{"compound": "TeSe₂", "space_group": "C2/m, #12", "method": "r2SCAN+rVV10", "elastic tensor component C44 [GPa]": 19.6, "elastic tensor component C55 [GPa]": 7.1, "elastic tensor component C66 [GPa]": 6.2, "elastic tensor component C15 [GPa]": 2.7, "elastic tensor component C25 [GPa]": -7.4, "elastic tensor component C35 [GPa]": -9.1}